{"compound": "monoclinic La4N2Se2S", "space_group": "C2/m, no. 12", "method": "r2SCAN with spin–orbit coupling", "remark": "The undoped crystal's own electrons and holes change the coefficient by 10 μV/K or more up to 10¹⁸ per cm³ at 900 K, and the second set's often at heavier doping and lower temperature too. Those values hang on the gap, and on giving electrons and holes the same relaxation time. r2SCAN usually makes a gap too narrow. HSE06 gives these bands a gap of 1.62 eV", "S_undoped(900 K) [μV K⁻¹]": -104}
{"compound": "monoclinic BiSrO3", "method": "r2SCAN with spin–orbit coupling", "remark": "The undoped crystal's own electrons and holes change the coefficient by 10 μV/K or more up to 10¹⁸ per cm³ at 600 K and up to 10¹⁹ at 900 K, and the second set's often at heavier doping and lower temperature too. Those values, of which some even have their sign reversed, hang on the gap, and on giving electrons and holes the same relaxation time. r2SCAN usually makes a gap too narrow. HSE06 gives these bands a gap of 1.06 eV", "Seebeck coefficient S of the undoped material in its most conductive direction at 600 K [μV K⁻¹]": -235, "Seebeck coefficient S of the undoped material in its most conductive direction at 900 K [μV K⁻¹]": -182, "thermoelectric power of the undoped crystal along its second-best conducting axis at 600 K [μV K⁻¹]": -8, "thermoelectric power of the undoped crystal along its second-best conducting axis at 900 K [μV K⁻¹]": -27, "S (undoped, third-best conducting axis, 600 K) [μV K⁻¹]": -359, "S (undoped, third-best conducting axis, 900 K) [μV K⁻¹]": -227}